DFT results

Within r²SCAN, tetragonal U3Fe2C5 (I4/mmm) is found to have an interband ε_2 at 3 eV of 15 and an interband ε_2 at 5 eV of 7.6.
Within r²SCAN, tetragonal Hf2Ta2Pd (I4/mmm) is found to have an interband ε_2 at 0.5 eV of 77, an interband ε_2 at 0.75 eV of 60, an interband ε_2 at 1 eV of 44, an interband ε_2 at 1.25 eV of 29, an interband ε_2 at 1.5 eV of 25 and an interband ε_2 at 2 eV of 22.